Simulation summary

We ran LDA on Li2TaVO6 in R3 and found that its unit cell volume (hexagonal axes) is 287.1 Å³ and its number of atoms in the cell is 30. When Cu in I4/mmm is calculated with GGA-PBEsol, the unit cell volume is 22.81 Å³, the number of atoms in the cell is 2 and the volume per atom is 11.40 Å³. We ran PBE0 on rutile HfO2 in P42/mnm and found that its unit cell volume is 75.50 Å³ and its number of atoms in the cell is 6. When C6H6Cl6FeO9Ru2 in P-1 is calculated with r²SCAN+rVV10, the unit cell volume (60 atoms) is 924.8 Å³.